Crystal, Symmetry, Method, Volume of the unit cell [Å³], Number of formula units Z
AgRu4Nb3, I4/mmm, PET-OMat-S (machine-learned potential), 255.6, 2